Computed values

r²SCAN run on CsAc2CuSeS3 (space group R3m) finished: conventional cell volume (hexagonal axes) = 736.6 Å³, number of formula units Z = 3
r²SCAN+rVV10 run on Ti6C5 (space group C2/m) finished: conventional cell volume (22 atoms) = 242.9 Å³
r²SCAN run on orthorhombic ZnSn2O5 (space group Cmcm) finished: volume of the unit cell (32 atoms) = 417.9 Å³
r²SCAN+U run on rhombohedral Na9Fe4VMo5O28 (space group R3m) finished: unit cell volume (hexagonal axes) = 1858 Å³, number of formula units Z = 3